Crystal, Symmetry, Theory, Result
Sc4AsS4, I4/m, r2SCAN, PDOS(EF) of scandium 3d orbitals per eV per atom of Sc 0.53; PDOS(EF) of arsenic 4s orbitals per eV per atom of As 0.001; PDOS(EF) of arsenic 4p orbitals per eV per atom of As 0.093; PDOS(EF) of sulfur 3p orbitals per eV per atom of S 0.043
Pt2AuZn3, P4/mmm, r2SCAN, L* value 82; redness (a*) 6; color parameter b* 11; C*ab 12
C12H14CuN4O5, C2, r²SCAN+rVV10, copper 3d occupation number per atom 9.3; Cu 3d-band center vs. VBM (occupied states) -1.94 eV; carbon 2p occupation number per atom 2.6; C 2p-band center vs. VBM (occupied states) -5.50 eV; oxygen 2p occupation number per atom 4.8; O 2p-band center vs. VBM (occupied states) -4.21 eV
Zr3Ni3Sb4, I-43d, r2SCAN, root-mean-square displacement of Zr along one axis at 298 K 0.077 Å; root-mean-square displacement of Ni along one axis at 298 K 0.074 Å; root-mean-square displacement of Sb along one axis at 298 K 0.069 Å